Calculated properties

MgZr2 (I4/mmm)
functional: DFT (r2SCAN)
reflectance at 450 nm: 57 %
reflectance at 550 nm: 57 %
reflectance at 633 nm: 58 %
reflectance at 650 nm: 58 %

Y3Zn2Ga9 (Immm, no. 71)
functional: DFT (r2SCAN)
ħω_p (intraband, unscreened): 4.42 eV
minimum principal-axis bare plasma energy ħω_p,min: 4.17 eV
energy of the lowest plasmon mode: 14.21 eV
localized surface plasmon resonance quality factor −ε1/ε2 at 633 nm: 0.13
solar energy absorption of an opaque layer: 34 %
visible light transmittance of a 10 nm film: 15 %

Li7O2Cl3 (I4/mmm, no. 139)
functional: DFT (PBEsol)
isotropic shear modulus μ (Hill approximation): 32.92 GPa
aggregate Young's modulus Y (VRH): 80.60 GPa
elastic constant C11: 92.24 GPa
elastic constant C12: 25.11 GPa
elastic constant C13: 29.62 GPa

K2TlLaF8 (P2/m, no. 10)
functional: DFT (r2SCAN)
electron m* (∥ a): 0.78 m₀
effective mass of electrons along the crystallographic b axis: 1.6 m₀
electron effective mass along [001]: 1.7 m₀

CrTiN2 (I41/amd, no. 141), (101) slab
functional: DFT (r2SCAN)
surface formation energy: 2.10 J/m^2

the interface of PtSi(110) on Si0.5Ge0.5(111)
functional: hybrid DFT (HSE06)
remark: an idealized interface; the same calculation in r2SCAN failed its lab check
electron barrier height: 0.99 eV
SBH for holes: -0.07 eV

Ba7SbS5 (Cmcm, no. 63)
functional: r2SCAN+rVV10
electric field gradient Vzz at Sb: -13.5 ×10²¹ V/m²
asymmetry parameter η of the Sb EFG tensor: 0.41
magnitude of e²qQ/h at the Sb site: 178 MHz
Sb NQR frequency ν_NQR (highest line): 51.7 MHz

Sc6Al2ON (Fm-3m, no. 225)
functional: DFT (r2SCAN)
average Bader volume per Sc atom: 12.2 Å3
average Bader volume per Al atom: 34.8 Å3
average Bader volume per O atom: 12.2 Å3
average Bader volume per N atom: 14.1 Å3

HgCd4O5 (C2/m)
functional: DFT (r2SCAN)
Hg 5d contribution to N(EF) in states per eV per Hg atom: 0.037
Cd 4d contribution to N(EF) in states per eV per Cd atom: 0.011
O 2p contribution to N(EF) in states per eV per O atom: 0.085

Co2Zn3 (I4/mmm), double counting: fixed, bands: r2scan, kelvin: 600
functional: r2SCAN+DMFT at 600 K with a fixed double counting, paramagnetic
energy gap from paramagnetic DMFT: 0.0 eV
maximum persistent local moment μ_loc (one Cartesian component, paramagnetic DMFT): 0.54 μB
highest DMFT-calculated instantaneous local moment along the quantization axis: 1.39 μB

cubic Ta(110) deposited on cubic YP(100)
functional: r2SCAN+rVV10
work of separation: 2.64 J/m^2
shortest nearest-neighbour distance across the interface: 2.49 Å
work function difference (Ta minus YP): 0.87 eV

BaCu5Ga2 (Immm, no. 71)
functional: DFT (r2SCAN)
Ga 4p orbital occupancy per atom: 2.8
centroid of the occupied Ga 4p PDOS (EF = 0): -2.57 eV